DFT results

| Crystal | Space group | Method | Cell volume V (hexagonal axes, Z = 3) [Å³] | Volume per atom [Å³] |
|---|---|---|---|---|
| rhombohedral Zr$_{2}$Cu$_{3}$Ga | R-3m | PBEsol | 271.7 | 15.10 |